Calculations on Tl-2212 (Tl2Ba2CaCu2O8) with r²SCAN yield a Cu spin moment of 0.44 μB. In experiments on CuO (C2/c), the ordered moment is 0.65 μB (for Cu). With BEEF-vdW, we obtain for monoclinic CuO (C2/c) a Cu spin moment of 0.00 μB. Calculations on Ba2YCu3O7 (Pmmm) with r2SCAN+D4 yield a Cu spin moment of 0.40 μB.